DFT results

crystal; space group; functional; remark; result
a-Ag24As25Se51; -; r2SCAN+rVV10; a learned potential made the glass; "material density 5.715 g/cm³; Young's modulus 26.8 GPa; average CN 3.65; average bond distance 2.609 Å; energy of formation from the elements -0.0440 eV per atom"
Hg2W6V3Ti; P-1; DFT-r2SCAN; -; "D_calc 14.23 g/cm³; atomization energy per atom 5.68 eV per atom; electronic DOS g(EF) 0.508 per eV per atom"
Ag3BO3; R32; DFT-r2SCAN; -; "D_calc 6.79 g/cm³; formation energy ΔEcp relative to the most competing phases 58 meV/atom; atomization energy per atom 4.30 eV per atom; electronic DOS g(EF) 0.14 per eV per atom"
a-Si0.66Zr0.22Al0.12O0.496N0.963; -; r2SCAN+rVV10; a learned potential made the glass; material density 3.57 g/cm³
Au4Rb4SeS3; Imm2; DFT-r2SCAN; -; "D_calc 5.840 g/cm³; mean nearest-neighbour (NN) spacing 2.689 Å; cell length a 6.693 Å; cell parameter along the b axis 13.51 Å; c 8.204 Å; avg. distance from Se to its 2 NNs 2.436 Å"
Ni2W3N; P4132; DFT-r2SCAN; -; "D_calc 15.60 g/cm³; formation energy ΔEcp relative to the most competing phases -1 meV/atom; atomization energy per atom 6.52 eV per atom; electronic DOS g(EF) 0.39 per eV per atom"
a-Si0.52Ta0.27Y0.21O1.236N0.53; -; a learned potential; -; "mass density ρm 4.829 g/cm³; number density 73.566 atoms/nm³; mean cation coordination number 4.910"
a-(In2O3)0.6(SiO2)0.208(SnO2)0.192; -; r2SCAN+rVV10; a learned potential made the glass; "material density 6.241 g/cm³; Young's modulus 101.765 GPa; mean cation coordination number 5.422; average bond distance 2.090 Å; energy of formation from the elements -1.947 eV per atom"